| crystal | space group | theory | result | measured |
|---|---|---|---|---|
| Eu(HF)(BF$_{4}$)$_{2}$F | P2$_{1}$/m | DFT-r2SCAN | magnetisation 0.43 T | - |
| UZrSe4 | C2/m | r²SCAN+rVV10 | magnetisation 0.14 T; spin polarisation at Fermi level 100 % | - |
| Cs$_{3}$U$_{2}$NpSe$_{6}$ | C2/m | r²SCAN+rVV10 | magnetisation 0.29 T; spin polarisation at Fermi level 100 % | - |
| EuGd$_{4}$N$_{5}$ | I4/mmm | DFT-r2SCAN | magnetisation 2.56 T; spin polarisation at Fermi level 100 % | - |
| Eu$_{2}$H$_{3}$Br | P$\bar{3}$m1 | DFT-r2SCAN | magnetisation 1.61 T | - |
| Ni$_{15}$Al$_{4}$Sn | P4/mmm | DFT-r2SCAN | magnetisation 0.20 T; spin polarisation at Fermi level -62 % | - |
| Ni$_{4}$CuZn$_{2}$ | Immm | DFT-r2SCAN | magnetisation 0.24 T; spin polarisation at Fermi level -55 % | - |
| ordered Hf$_{0.2}$Zr$_{0.8}$Co | P4/mmm | DFT-r2SCAN | magnetisation 0.35 T; spin polarisation at Fermi level 56 % | - |
| BaMnP$_{2}$S$_{8}$ | P$\bar{3}$ | DFT-r2SCAN | magnetisation 0.13 T | - |
| BaVSe$_{3}$ | Cmc2$_{1}$ | r²SCAN+rVV10 | magnetisation 0.093 T; spin polarisation at Fermi level 92 % | - |
| V$_{2}$Fe$_{3}$Rh$_{3}$ | Pmmm | DFT-r2SCAN | magnetisation 0.69 T; spin polarisation at Fermi level -73 % | - |
| Sr3GdCoO6 | R-3c | r²SCAN+U | magnetisation 0.53 T | - |
| Ba2 Ca1 O6 Pa1 | P21/c | DFT-r2SCAN | magnetisation 0.069 T; spin polarisation at Fermi level -99 % | - |
| ZrTiN | C2/m | DFT-r2SCAN | magnetisation 0.076 T; spin polarisation at Fermi level -3 % | - |
| Cs$_{3}$Rb$_{2}$PuF$_{9}$ | P$\bar{3}$m1 | DFT-r2SCAN | magnetisation 0.12 T | - |
| Rb$_{2}$CeSnTe$_{4}$ | P2/m | r²SCAN+rVV10 | magnetisation 0.039 T | - |
| Sc6IrAs2 | P-62m | DFT-r2SCAN | magnetisation 0.23 T; spin polarisation at Fermi level 36 % | - |
| CoNi | P-6m2 | DFT-r2SCAN | magnetisation 1.41 T; spin polarisation at Fermi level -71 % | Co0.5Ni0.5 (alloy, fcc, Fm-3m): saturation moment per atom 1.173 μB (298 K) |
| CoPd$_{4}$Pt$_{5}$ | P4/mmm | DFT-r2SCAN | magnetisation 0.39 T; spin polarisation at Fermi level -33 % | - |
| NiPd$_{2}$Zn | I4/mmm | DFT-r2SCAN | magnetisation 0.23 T; spin polarisation at Fermi level -75 % | - |
| Y$_{3}$Ni$_{8}$Sn | R3m | DFT-r2SCAN | magnetisation 0.023 T; spin polarisation at Fermi level -6 % | - |
| MgMn5Cl12 | C2/m | r²SCAN+U+rVV10 | magnetisation 0.14 T | - |
| Ce$_{7}$Ir$_{3}$ | P6$_{3}$mc | DFT-r2SCAN | magnetisation 0.087 T | - |
| BaSr$_{2}$Ca$_{4}$ | P3m1 | DFT-r2SCAN | magnetisation 0.001 T; spin polarisation at Fermi level -17 % | - |